DFT results

compound  symmetry  case  theory  remark  total energy change on exchanging the positions of two nearby atoms [eV]
cubic Hf6Rh7Al16  #225  pair of Al_Rh and Rh_Al antisite defects, charge: 0  r2SCAN  -  1.52
monoclinic Hf5N2  #15  pair of Hf_N and N_Hf antisite defects, charge: 0  r2SCAN  ends as another defect, in which an exchanged atom lies far from the site that it was given  8.49
PtTe  R-3m  Pt and Te on each other's sites, charge: 0  r2SCAN+rVV10  -  2.46
Zr8ON2  C2/m  N and O on each other's sites, charge: 0  r2SCAN  -  0.20
trigonal Ca3Al3SbSi2O14  #150  pair of Al_Si and Si_Al antisite defects, charge: 0  r2SCAN  -  1.09
tetragonal Ba2CaAg2  #127  pair of Ba_Ca and Ca_Ba antisite defects, charge: 0  r2SCAN  -  0.14
monoclinic Ag2OF2  #12  pair of F_O and O_F antisite defects, charge: 0  r2SCAN  -  2.40
tetragonal ErCo2Si2  #139  pair of Co_Si and Si_Co antisite defects, charge: 0  r2SCAN  -  2.82